Calculated properties

monoclinic Ba3Cu4Ga2 [C2/m] / DFT (r2SCAN) / real part of the dielectric function at 633 nm: -4.8 / ε″(633 nm): 13
tetragonal AlBiPd6 [P4/mmm] / DFT (r2SCAN) / real part of the dielectric function at 633 nm: 0.99 / ε″(633 nm): 38